Task: estimate the r2SCAN + SOC result for BaAg$_2$TiSe$_3$S (space group P1) (remark: The undoped crystal's own electrons and holes change the coefficient by 10 μV/K or more up to 10¹⁸ per cm³ at 900 K, and the second set's often at heavier doping and lower temperature too. Those values hang on the gap, and on giving electrons and holes the same relaxation time. r2SCAN usually makes a gap too narrow. HSE06 gives these bands a gap of 1.33 eV).
Answer: intrinsic S at 600 K 378 μV K⁻¹ and intrinsic S at 900 K 293 μV K⁻¹

Q: What does r2SCAN + SOC give for BaTeS$_2$ (space group Imm2) (remark: The undoped crystal's own electrons and holes change the coefficient by 10 μV/K or more up to 10¹⁸ per cm³ at 900 K, and the second set's often at heavier doping and lower temperature too. Those values hang on the gap, and on giving electrons and holes the same relaxation time. r2SCAN usually makes a gap too narrow. HSE06 gives these bands a gap of 1.64 eV)?
A: The intrinsic S at 600 K is 269 μV K⁻¹ and the intrinsic S at 900 K is 110 μV K⁻¹.